Computed values

r2SCAN+rVV10 run on HgP₂ (mercury phosphide) in P-3m1, #164 finished: volume of the unit cell = 68.55 Å³, number of formula units Z = 1, volume per atom = 22.85 Å³
revPBE+D3 run on modified-fluorite ruthenium(IV) oxide finished: unit cell volume (Z = 4) = 114.2 Å³
vdW-DF3-opt1 run on HgBeC4N4S4 in I-4 finished: unit cell volume = 496.9 Å³, number of atoms in the cell = 28
DFT-PBEsol run on intermetallic LiNbIrAl in F-43m, #216 finished: volume of the unit cell = 228.3 Å³, number of formula units Z = 4
DFT-PBEsol run on GeSi₂ in P3m1, #156 finished: conventional cell volume (Z = 4) = 251.6 Å³
DFT-HSE06 run on ScIn₂AlGaN₅ in Cm, #8 finished: conventional cell volume = 265.0 Å³, number of formula units Z = 2, volume per atom = 13.25 Å³
DFT-r2SCAN run on Na₂BaWO₅ (sodium barium tungsten oxide) in Ama2, #40 finished: conventional cell volume = 570.6 Å³, number of formula units Z = 4, volume per atom = 15.85 Å³
DFT-HSE06 run on PbHfSe₃ (lead hafnium selenide) in P-1, #2 finished: conventional cell volume = 295.0 Å³, number of formula units Z = 2